Simulation summary

We ran r2SCAN on cubic Sn₃As₄ in P-43m, no. 215 and found that its volume of the conventional unit cell is 196.8 Å³ and its number of atoms in the cell is 7.

We ran PBE on YAlO3 in R-3c and found that its volume of the conventional unit cell (hexagonal axes) is 310.8 Å³ and its number of atoms in the cell is 30.

We ran r²SCAN+rVV10 on hexagonal Ge₂WN₄ in P6₃/mmc, no. 194 and found that its volume of the conventional unit cell is 156.9 Å³ and its number of formula units Z is 2.

When tetragonal CsZnInAs₂ in I-4m2, no. 119 is calculated with HSE06+D3, the volume of the conventional unit cell (Z = 2) is 265.6 Å³.

We ran r2SCAN on cubic SrTiPb₂O₆ in F-43m, no. 216 and found that its volume of the conventional unit cell (40 atoms) is 542.3 Å³.

When orthorhombic Al₅As₃Se₃ in Pmm2, no. 25 is calculated with r2SCAN, the volume of the conventional unit cell is 265.0 Å³ and the number of atoms in the cell is 11.

We ran LDA on orthorhombic PtAu₂Cu in Cmmm, no. 65 and found that its volume of the conventional unit cell is 119.5 Å³, its number of formula units Z is 2 and its volume per atom is 14.94 Å³.

We ran r2SCAN on rhombohedral CdZn(CO₃)₂ in R-3, no. 148 and found that its volume of the conventional unit cell (hexagonal axes) is 310.8 Å³ and its number of formula units Z is 3.

We ran r2SCAN on Y3Co8Sn4 in P63mc and found that its volume of the conventional unit cell is 512.7 Å³ and its number of atoms in the cell is 30.

We ran optB88-vdW on hexagonal Sn in P6₃/mmc, no. 194 and found that its volume of the conventional unit cell is 300.3 Å³ and its number of atoms in the cell is 8.

When tetragonal Sn₂FeNbO₆ in P4/mmm, no. 123 is calculated with MACE-MPA-0 (machine-learned potential), the volume of the conventional unit cell (10 atoms) is 132.0 Å³.

When orthorhombic ordered Al₀.₄In₀.₆N in Imm2, no. 44 is calculated with PET-OMAD-S (machine-learned potential), the volume of the conventional unit cell is 265.7 Å³, the number of atoms in the cell is 20 and the volume per atom is 13.29 Å³.